{"compound": "orthorhombic Zn₅Ca₂Si", "space_group": "Cmcm", "method": "r2SCAN", "imaginary part of the interband dielectric function at 0.5 eV": 83, "imaginary part of the interband dielectric function at 0.75 eV": 58, "imaginary part of the interband dielectric function at 1 eV": 44, "imaginary part of the interband dielectric function at 1.25 eV": 27, "imaginary part of the interband dielectric function at 1.5 eV": 18, "imaginary part of the interband dielectric function at 2 eV": 16}
{"compound": "Rh5ZnIn4", "space_group": "P4/mmm", "method": "r2SCAN", "imaginary part of the interband dielectric function at 0.5 eV": 23, "imaginary part of the interband dielectric function at 0.75 eV": 26, "imaginary part of the interband dielectric function at 1 eV": 24, "imaginary part of the interband dielectric function at 1.25 eV": 22, "imaginary part of the interband dielectric function at 1.5 eV": 20, "imaginary part of the interband dielectric function at 2 eV": 19}
{"compound": "orthorhombic Zn₅Ag", "space_group": "Amm2", "method": "r2SCAN", "imaginary part of the interband dielectric function at 3 eV": 14, "imaginary part of the interband dielectric function at 5 eV": 2.0}
{"compound": "rhombohedral ZnIr₃Np₂", "space_group": "R3̄m", "method": "r2SCAN", "imaginary part of the interband dielectric function at 0.5 eV": 97, "imaginary part of the interband dielectric function at 0.75 eV": 57, "imaginary part of the interband dielectric function at 1 eV": 47, "imaginary part of the interband dielectric function at 1.25 eV": 40, "imaginary part of the interband dielectric function at 1.5 eV": 35, "imaginary part of the interband dielectric function at 2 eV": 25}
{"compound": "tetragonal Au₄AgCuPd₂", "space_group": "P4/mmm", "method": "r2SCAN", "imaginary part of the interband dielectric function at 0.5 eV": 36, "imaginary part of the interband dielectric function at 0.75 eV": 11, "imaginary part of the interband dielectric function at 1 eV": 7.3, "imaginary part of the interband dielectric function at 1.25 eV": 12, "imaginary part of the interband dielectric function at 1.5 eV": 14, "imaginary part of the interband dielectric function at 2 eV": 13}
{"compound": "tetragonal Eu₂LiH₄", "space_group": "I4/mmm", "method": "r2SCAN", "imaginary part of the interband dielectric function at 0.5 eV": 7.5, "imaginary part of the interband dielectric function at 0.75 eV": 5.9, "imaginary part of the interband dielectric function at 1 eV": 3.5, "imaginary part of the interband dielectric function at 1.25 eV": 5.6, "imaginary part of the interband dielectric function at 1.5 eV": 7.3, "imaginary part of the interband dielectric function at 2 eV": 7.3}
{"compound": "hexagonal SnAuY", "space_group": "P6₃mc", "method": "r2SCAN", "imaginary part of the interband dielectric function at 0.5 eV": 1.2, "imaginary part of the interband dielectric function at 0.75 eV": 7.6, "imaginary part of the interband dielectric function at 1 eV": 20, "imaginary part of the interband dielectric function at 1.25 eV": 15, "imaginary part of the interband dielectric function at 1.5 eV": 14, "imaginary part of the interband dielectric function at 2 eV": 31}
{"compound": "orthorhombic ZnAu₆Ca₅", "space_group": "Immm", "method": "r2SCAN", "imaginary part of the interband dielectric function at 3 eV": 5.6, "imaginary part of the interband dielectric function at 5 eV": 4.7}
{"compound": "tetragonal ZnMg₈", "space_group": "I4/mmm", "method": "r2SCAN", "imaginary part of the interband dielectric function at 0.5 eV": 133, "imaginary part of the interband dielectric function at 0.75 eV": 78, "imaginary part of the interband dielectric function at 1 eV": 49, "imaginary part of the interband dielectric function at 1.25 eV": 38, "imaginary part of the interband dielectric function at 1.5 eV": 21, "imaginary part of the interband dielectric function at 2 eV": 8.0}
{"compound": "Mg14ZrBi", "space_group": "P-6m2", "method": "r2SCAN", "imaginary part of the interband dielectric function at 0.5 eV": 97, "imaginary part of the interband dielectric function at 0.75 eV": 92, "imaginary part of the interband dielectric function at 1 eV": 59, "imaginary part of the interband dielectric function at 1.25 eV": 50, "imaginary part of the interband dielectric function at 1.5 eV": 40, "imaginary part of the interband dielectric function at 2 eV": 24}
{"compound": "orthorhombic GaNd", "space_group": "Cmcm", "method": "r2SCAN", "imaginary part of the interband dielectric function at 3 eV": 11, "imaginary part of the interband dielectric function at 5 eV": 12}
{"compound": "orthorhombic RhV₂Nb₃", "space_group": "Cmmm", "method": "r2SCAN", "imaginary part of the interband dielectric function at 3 eV": 20, "imaginary part of the interband dielectric function at 5 eV": 14}
{"compound": "monoclinic Ga₃AgCa₂", "space_group": "Cm", "method": "r2SCAN", "imaginary part of the interband dielectric function at 0.5 eV": 24, "imaginary part of the interband dielectric function at 0.75 eV": 28, "imaginary part of the interband dielectric function at 1 eV": 28, "imaginary part of the interband dielectric function at 1.25 eV": 21, "imaginary part of the interband dielectric function at 1.5 eV": 25, "imaginary part of the interband dielectric function at 2 eV": 23}
{"compound": "Zr2Ta3W", "space_group": "R-3m", "method": "r2SCAN", "imaginary part of the interband dielectric function at 3 eV": 20, "imaginary part of the interband dielectric function at 5 eV": 11}
{"compound": "Pd6In5Ga", "space_group": "Cmmm", "method": "r2SCAN", "imaginary part of the interband dielectric function at 0.5 eV": 62, "imaginary part of the interband dielectric function at 0.75 eV": 38, "imaginary part of the interband dielectric function at 1 eV": 15, "imaginary part of the interband dielectric function at 1.25 eV": 8.1, "imaginary part of the interband dielectric function at 1.5 eV": 6.8, "imaginary part of the interband dielectric function at 2 eV": 7.3}
{"compound": "rhombohedral CoFe₃Y₂", "space_group": "R3̄m", "method": "r2SCAN", "imaginary part of the interband dielectric function at 3 eV": 13, "imaginary part of the interband dielectric function at 5 eV": 6.3}
{"compound": "tetragonal Ag₃Yb₅", "space_group": "I4/mcm", "method": "r2SCAN", "imaginary part of the interband dielectric function at 3 eV": 5.1, "imaginary part of the interband dielectric function at 5 eV": 2.4}
{"compound": "tetragonal FeLaP", "space_group": "P4/nmm", "method": "r²SCAN+rVV10", "imaginary part of the interband dielectric function at 3 eV": 11, "imaginary part of the interband dielectric function at 5 eV": 9.5}
{"compound": "tetragonal PdNi₂Nb₂", "space_group": "P4/mbm", "method": "r2SCAN", "imaginary part of the interband dielectric function at 0.5 eV": 64, "imaginary part of the interband dielectric function at 0.75 eV": 41, "imaginary part of the interband dielectric function at 1 eV": 29, "imaginary part of the interband dielectric function at 1.25 eV": 32, "imaginary part of the interband dielectric function at 1.5 eV": 30, "imaginary part of the interband dielectric function at 2 eV": 22}
{"compound": "tetragonal AuNbZr₂", "space_group": "P4/mmm", "method": "r2SCAN", "imaginary part of the interband dielectric function at 0.5 eV": 75, "imaginary part of the interband dielectric function at 0.75 eV": 63, "imaginary part of the interband dielectric function at 1 eV": 40, "imaginary part of the interband dielectric function at 1.25 eV": 32, "imaginary part of the interband dielectric function at 1.5 eV": 24, "imaginary part of the interband dielectric function at 2 eV": 19}
{"compound": "tetragonal RhCrO₄", "space_group": "I4₁md", "method": "r²SCAN+U", "imaginary part of the interband dielectric function at 3 eV": 5.9, "imaginary part of the interband dielectric function at 5 eV": 8.4}
{"compound": "orthorhombic Cu₃Sr", "space_group": "Pmmn", "method": "r2SCAN", "imaginary part of the interband dielectric function at 3 eV": 6.2, "imaginary part of the interband dielectric function at 5 eV": 3.4}
{"compound": "rhombohedral PdNi₂Co", "space_group": "R3m", "method": "r2SCAN", "imaginary part of the interband dielectric function at 3 eV": 11, "imaginary part of the interband dielectric function at 5 eV": 4.6}
{"compound": "trigonal Zn₈Mg₃Sc", "space_group": "P3m1", "method": "r2SCAN", "imaginary part of the interband dielectric function at 0.5 eV": 109, "imaginary part of the interband dielectric function at 0.75 eV": 75, "imaginary part of the interband dielectric function at 1 eV": 60, "imaginary part of the interband dielectric function at 1.25 eV": 48, "imaginary part of the interband dielectric function at 1.5 eV": 38, "imaginary part of the interband dielectric function at 2 eV": 28}